## Ge$_{3}$N$_{2}$O$_{3}$ (#63), on the lattice of Ti3N2O3
r²SCAN results
wavenumber of the lowest-lying optical phonon at the Brillouin zone centre (negative if imaginary): -66.64 cm-1
direction-averaged optical dielectric constant: 5.248
n$_{∞}$ (orientational average): 2.291

## Al$_{4}$Si$_{2}$SeS (#82)
MACE-MPA-0 (machine-learned potential) results
bulk modulus: 76 GPa

## iron gallium silicide Fe$_{3}$GaSi$_{2}$ (#191)
r²SCAN results
modulus of rigidity (G): 97 GPa
modulus of elasticity in tension: 240 GPa

## Cd$_{2}$ZnC$_{3}$N$_{6}$ (#12), -1% biaxial strain in the (010) plane
PET-MAD-S 1.6 (machine-learned potential) results
V/N: 12.1 Å^3/atom

## Rb3Ag2NpBr9 (P-3m1)
r²SCAN+U results
4p-projected electron count per Rb site in the occupied bands: 6.0
centroid of the occupied Rb 4p PDOS (E$_{VBM}$ = 0): -10.75 eV
4d-projected electron count per Ag site in the occupied bands: 9.9
centroid of the occupied Ag 4d PDOS (E$_{VBM}$ = 0): -2.59 eV
6d-projected electron count per Np site in the occupied bands: 2.2
5f-projected electron count per Np site in the occupied bands: 3.9

## cesium rubidium gold antimonide CsRb$_{2}$Au$_{3}$Sb$_{2}$ (#166)
SCAN results
directionally averaged hole effective mass (harmonic mean): 0.427 mₑ

## tetragonal SrZnBi2 (I4/mmm)
GGA-PBEsol results
V/N: 28.4 Å^3/atom

## Hg2TeO3 (Pma2), electrons
r²SCAN+SOC results
S at carrier concentration 1e+18 cm⁻³ and T = 900 K: -645 uV/K
S at carrier concentration 1e+19 cm⁻³ and T = 900 K: -449 uV/K
S at carrier concentration 1e+20 cm⁻³ and T = 900 K: -267 uV/K
S at carrier concentration 1e+21 cm⁻³ and T = 900 K: -137 uV/K

## yttrium gold selenide YAuSe$_{2}$ (#31)
r²SCAN+rVV10 results
conduction-band effective mass along b: 0.25 mₑ
electron effective mass along the a axis: 0.45 mₑ
electron effective mass along the c axis: 0.53 mₑ

## thorium ruthenium selenide Th$_{2}$RuSe (#166)
r²SCAN+rVV10 results
electric field gradient V$_{zz}$ at Th: -11.9 ×10²¹ V/m²
asymmetry parameter of the electric field gradient at Th: 0.00
abs(C$_{Q}$) for Th: 892 MHz
maximum thorium nuclear quadrupole resonance (NQR) frequency: 268 MHz
electric field gradient V$_{zz}$ at Ru: -7.32 ×10²¹ V/m²
asymmetry parameter of the electric field gradient at Ru: 0.00

## Ca$_{2}$CN$_{2}$Cl$_{2}$ (#12)
r²SCANh results
E$_{f}$: -1.79 eV/atom

## Mg3Se2S (Cc), Al on Mg's site, site 4a at 0.0 0.24 0.51, in the growth that favours it most
r²SCAN+rVV10 with HSE06 band edges results
remark: further charges may be stable
formation energy E$_{f}$ of the defect with charge +1 for a Fermi level at the top of the valence band: -2.39 eV
formation energy E$_{f}$ of the defect with charge -1 for a Fermi level at the top of the valence band: 5.02 eV

## MnPd$_{3}$ intermetallic (#225)
r²SCAN results
optical dielectric constant (real part, 633 nm): -4.9
ε″(633 nm): 25

## WTa2VC3 (R3m)
PBEsol+DMFT results
largest paramagnetic-state d-shell local moment at long times: 0.140 μB
max. d-shell μ$_{inst}$: 1.796 μB
quasiparticle mass enhancement factor m*/m$_{b}$: 1.074

## scandium hafnium antimonide ScHf$_{2}$Sb (#82)
r²SCAN results
modulus of rigidity (G): 52 GPa
modulus of elasticity in tension: 133 GPa

## barium nickel zirconium nitride BaNiZr$_{2}$N$_{4}$ (#63)
r²SCAN results
average Bader volume of Ba: 21.4 Å³
average Bader volume of Ni: 9.5 Å³
average Bader volume of Zr: 11.3 Å³
average Bader volume of N: 13.9 Å³

## CaLa$_{2}$Zn$_{2}$ intermetallic (#127)
r²SCAN results
electric field gradient V$_{zz}$ at Ca: 2.28 ×10²¹ V/m²
asymmetry parameter of the electric field gradient at Ca: 0.00
abs(C$_{Q}$) for Ca: 2.25 MHz
maximum calcium nuclear quadrupole resonance (NQR) frequency: 0.481 MHz
electric field gradient V$_{zz}$ at La: -6.21 ×10²¹ V/m²
asymmetry parameter of the electric field gradient at La: 0.84

## barium bismuth thorium oxide Ba$_{3}$Bi$_{2}$ThO$_{9}$ (#164)
r²SCAN results
average Bader volume of Ba: 25.5 Å³
average Bader volume of Bi: 14.3 Å³
average Bader volume of Th: 17.1 Å³
average Bader volume of O: 15.6 Å³

## Mg$_{3}$InSn$_{4}$ intermetallic (#123)
r²SCAN results
reflectance at a wavelength of 450 nm: 80 %
reflectance at a wavelength of 550 nm: 82 %
reflectance at a wavelength of 633 nm: 82 %
reflectance at a wavelength of 650 nm: 82 %

## lithium molybdenum oxide Li$_{2}$MoO$_{4}$ (#148)
HSE results
unit-cell parameter a: 14.364 Å
c: 9.572 Å
observed: a = 14.33, c = 9.584 Å

## Nb$_{3}$W$_{5}$ intermetallic (#229)
PET-MAD-S 1.6 (machine-learned potential) results
E$_{f}$: -0.03 eV/atom

## HfPd$_{4}$Zn$_{3}$ intermetallic (#51)
r²SCAN results
mean net atomic charge of Hf from Bader analysis: 1.76 e
mean net atomic charge of Pd from Bader analysis: -0.71 e
mean net atomic charge of Zn from Bader analysis: 0.36 e

## La4RhGe (C2/c)
r²SCAN results
reflectance at a wavelength of 450 nm: 51 %
reflectance at a wavelength of 550 nm: 56 %
reflectance at a wavelength of 633 nm: 55 %
reflectance at a wavelength of 650 nm: 55 %

## GdHPo (#187)
r²SCAN results
6p-projected electron count per Po site in the occupied bands: 4.4
centroid of the occupied Po 6p PDOS (E$_{VBM}$ = 0): -1.92 eV